formula & symmetry & method & r²SCAN orientation-averaged coefficient of linear thermal expansion at 300 K [10⁻⁶/K] & r2SCAN average linear TEC in the range 300–1000 K [10⁻⁶/K] & Grüneisen γ (300 K, r²SCAN) & (∂P/∂T)_V at 300 K (r2SCAN) [MPa/K] \\
\hline
MgCo2O4 & P2/m & r2SCAN, quasi-harmonic to first order & 7.3 & 9.2 & 1.17 & 3.62 \\
SnHgCu$_{2}$Te$_{4}$ & I$\bar{4}$2m & r2SCAN, quasi-harmonic to first order & 10.6 & 11.1 & 1.15 & 1.53 \\